Simulation summary

Q: What does r²SCAN+rVV10 give for RbGaSbH (P3m1)?
A: The distance to the next valence band is 0.00 eV.

Q: What does r²SCAN+rVV10 give for rubidium potassium uranium sulfide (RbKUS4) (Cmcm)?
A: The distance to the next valence band is 0.10 eV.

Task: estimate the r2SCAN result for silver zinc fluoride (AgZn2F5) (Cmcm).
Answer: distance to the next valence band 0.00 eV

Task: estimate the r2SCAN result for alpha-BP3N6.
Answer: distance to the next valence band 0.00 eV